Calculations on WMo2Ru3 (space group P-6m2) with DFT-PBEsol yield a cell volume (Z = 1) of 86.37 Å³.
With DFT-r2SCAN, we obtain for LuHf2TaO8 (space group I-42m) a cell volume of 274.3 Å³ and a number of atoms in the cell of 24.
With MS2, we obtain for Pb3Nb2O8 (space group R-3m, rhombohedral) a cell volume (hexagonal axes) of 625.9 Å³ and a number of atoms in the cell of 39.
Calculations on SrCa2LaMnFeNb2O12 (space group Cc) with r²SCANh yield a cell volume of 996.8 Å³ and a number of formula units Z of 4.